Calculated properties

When MgNH [#129] is calculated with r2SCAN meta-GGA, the fixed-lattice temperature coefficient of the bandgap dE_g/dT around 300 K using r2SCAN phonons is -0.695 meV/K.